PBEsol+SOC gives TiW₇ (Im-3m) a temperature coefficient of resistance (TCR) at 300 K of 0.37 % per K, an electrical resistivity at 77 K of 0.79 μΩ cm, a lowest 8 nm nanowire resistivity among the three axes at 300 K of 26 μΩ cm, a current-weighted electron mean free path at 300 K of 24 nm, a Drude relaxation time at 300 K of 26 fs and an electronic thermal conductivity κ_e at 300 K estimated using the Wiedemann-Franz law of 120 W m-1 K-1.

PBEsol+SOC predicts that Sc₂AsTe (P6₃/mmc) has a temperature coefficient of resistance (TCR) at 300 K of 0.38 % per K, an electrical resistivity at 77 K of 3.1 μΩ cm, a lowest 8 nm nanowire resistivity among the three axes at 300 K of 29 μΩ cm, a current-weighted electron mean free path at 300 K of 7.8 nm, a Drude relaxation time at 300 K of 18 fs and an electronic thermal conductivity κ_e at 300 K estimated using the Wiedemann-Franz law of 30 W m-1 K-1.

PBEsol+SOC predicts that LaPtGe2 (Cmcm) has a temperature coefficient of resistance (TCR) at 300 K of 0.35 % per K, an electrical resistivity at 77 K of 7.3 μΩ cm, a lowest 8 nm nanowire resistivity among the three axes at 300 K of 41 μΩ cm, a current-weighted electron mean free path at 300 K of 5.6 nm, a Drude relaxation time at 300 K of 8.4 fs and an electronic thermal conductivity κ_e at 300 K estimated using the Wiedemann-Franz law of 20 W m-1 K-1.

PBEsol+SOC predicts that Pt₃In₇ (Im-3m) has a temperature coefficient of resistance (TCR) at 300 K of 0.34 % per K, an electrical resistivity at 77 K of 3.3 μΩ cm, a lowest 8 nm nanowire resistivity among the three axes at 300 K of 47 μΩ cm, a current-weighted electron mean free path at 300 K of 14 nm, a Drude relaxation time at 300 K of 16 fs and an electronic thermal conductivity κ_e at 300 K estimated using the Wiedemann-Franz law of 46 W m-1 K-1.

DFT-r2SCAN gives Y₂PSe (R-3m) a temperature coefficient of resistance (TCR) at 300 K of 0.37 % per K, an electrical resistivity at 77 K of 2.5 μΩ cm, a lowest 8 nm nanowire resistivity among the three axes at 300 K of 36 μΩ cm, a current-weighted electron mean free path at 300 K of 10 nm, a Drude relaxation time at 300 K of 13 fs and an electronic thermal conductivity κ_e at 300 K estimated using the Wiedemann-Franz law of 41 W m-1 K-1.

DFT-r2SCAN gives Ta₅Al₃C (P6₃/mcm) a temperature coefficient of resistance (TCR) at 300 K of 0.37 % per K, an electrical resistivity at 77 K of 7.7 μΩ cm, a lowest 8 nm nanowire resistivity among the three axes at 300 K of 41 μΩ cm, a current-weighted electron mean free path at 300 K of 6.4 nm, a Drude relaxation time at 300 K of 12 fs and an electronic thermal conductivity κ_e at 300 K estimated using the Wiedemann-Franz law of 16 W m-1 K-1.

DFT-r2SCAN gives Hf₂S (P-3m1) a temperature coefficient of resistance (TCR) at 300 K of 0.36 % per K, an electrical resistivity at 77 K of 3.8 μΩ cm, a lowest 8 nm nanowire resistivity among the three axes at 300 K of 36 μΩ cm, a current-weighted electron mean free path at 300 K of 12 nm, a Drude relaxation time at 300 K of 18 fs and an electronic thermal conductivity κ_e at 300 K estimated using the Wiedemann-Franz law of 32 W m-1 K-1.

DFT-r2SCAN predicts that L12 TmTl₃ has a temperature coefficient of resistance (TCR) at 300 K of 0.34 % per K, an electrical resistivity at 77 K of 4.0 μΩ cm, a lowest 8 nm nanowire resistivity among the three axes at 300 K of 31 μΩ cm, a current-weighted electron mean free path at 300 K of 7.1 nm, a Drude relaxation time at 300 K of 6.2 fs and an electronic thermal conductivity κ_e at 300 K estimated using the Wiedemann-Franz law of 43 W m-1 K-1.

DFT-r2SCAN predicts that HfNiCuSi2 (I-4m2) has a temperature coefficient of resistance (TCR) at 300 K of 0.38 % per K, an electrical resistivity at 77 K of 1.6 μΩ cm, a lowest 8 nm nanowire resistivity among the three axes at 300 K of 29 μΩ cm, a current-weighted electron mean free path at 300 K of 15 nm, a Drude relaxation time at 300 K of 21 fs and an electronic thermal conductivity κ_e at 300 K estimated using the Wiedemann-Franz law of 62 W m-1 K-1.

DFT-r2SCAN predicts that AuCu3-type ScIn3 (Pm-3m) has a temperature coefficient of resistance (TCR) at 300 K of 0.35 % per K, an electrical resistivity at 77 K of 2.8 μΩ cm, a lowest 8 nm nanowire resistivity among the three axes at 300 K of 31 μΩ cm, a current-weighted electron mean free path at 300 K of 8.4 nm, a Drude relaxation time at 300 K of 8.2 fs and an electronic thermal conductivity κ_e at 300 K estimated using the Wiedemann-Franz law of 48 W m-1 K-1.

DFT-r2SCAN predicts that Sr₂CuGe₃ (Fmmm) has a temperature coefficient of resistance (TCR) at 300 K of 0.35 % per K, an electrical resistivity at 77 K of 10 μΩ cm, a lowest 8 nm nanowire resistivity among the three axes at 300 K of 110 μΩ cm, a current-weighted electron mean free path at 300 K of 14 nm, a Drude relaxation time at 300 K of 30 fs and an electronic thermal conductivity κ_e at 300 K estimated using the Wiedemann-Franz law of 13 W m-1 K-1.